First-principles data

When ZrNi4As2 (space group P42/mnm) is calculated with r²SCAN (remark: the magnetic order is undecided), the magnetization M is 0.08 Bohr magnetons per atom.

When Li3CoMnO5 (space group C2/m) is calculated with r²SCAN+U, the magnetization M is 0.00 Bohr magnetons per atom.

We ran HSE06 on Li2NiSi2 (space group I41/amd) and found that its magnetization M is 0.00 Bohr magnetons per atom.

We ran r²SCAN on SrEuCd2Pb2 (space group P3m1) and found that its magnetization M is 0.00 Bohr magnetons per atom.

When KCuHgHfO4 (space group P2/m) is calculated with HSE06, the magnetization M is 0.00 Bohr magnetons per atom.

When VCo (space group Pm-3m) is calculated with PBEsol, the magnetization M is 0.91 Bohr magnetons per atom.

We ran r²SCAN on MgNbB4 (space group Immm) and found that its magnetization M is 0.00 Bohr magnetons per atom.

When SrS2 (space group I4/mcm) is calculated with r²SCAN+rVV10, the magnetization M is 0.00 Bohr magnetons per atom.

We ran PBEsol+U on CrVF6 (space group R-3) and found that its magnetization M is 0.62 Bohr magnetons per atom.

When V6O13 (space group C2/m) is calculated with PBE, the magnetization M is 0.21 Bohr magnetons per atom.

We ran r²SCAN on Ca2VInAl2S8 (space group P-42m) and found that its magnetization M is 0.14 Bohr magnetons per atom.

We ran r²SCAN+rVV10 on PdIn3Sn4 (space group I4/mmm) and found that its magnetization M is 0.00 Bohr magnetons per atom.

When FePd6Ni2 (space group Fmmm) is calculated with PBEsol, the magnetization M is 0.73 Bohr magnetons per atom.

When Rb2CaPuO6 (space group Fm-3m) is calculated with r²SCAN, the magnetization M is 0.00 Bohr magnetons per atom.

When Li3Ni2CoO6 (space group C2/m) is calculated with r²SCAN+U, the magnetization M is 0.00 Bohr magnetons per atom.

We ran r²SCAN+rVV10 on AgZnBeAlTe4 (space group I-4) and found that its magnetization M is 0.00 Bohr magnetons per atom.

When RuCo2Ni2Al5 (space group Amm2) is calculated with PBEsol, the magnetization M is 0.03 Bohr magnetons per atom.

We ran r²SCAN on Sr3SnSe4 (space group I-43m) and found that its magnetization M is 0.00 Bohr magnetons per atom.

When V3SiC2 (space group P63/mmc) is calculated with r²SCAN, the magnetization M is 0.00 Bohr magnetons per atom.

We ran r²SCAN+U on Cs3PbCo2F9 (space group P-3m1) and found that its magnetization M is 0.00 Bohr magnetons per atom.

When L12 TaRh3 (space group Pm-3m) is calculated with r²SCAN, the magnetization M is 0.00 Bohr magnetons per atom.

When Ba2Mg4CoPt (space group Amm2) (ordered Amm2 structure with 67% unlike-atom pairs) is calculated with PBEsol, the magnetization M is 0.03 Bohr magnetons per atom.

When C6H4CoN4O2 (space group P212121) is calculated with r²SCAN+rVV10, the magnetization M is 0.00 Bohr magnetons per atom.

When Li3Mn2TaS6 (space group C2/m) is calculated with r²SCAN, the magnetization M is 0.00 Bohr magnetons per atom.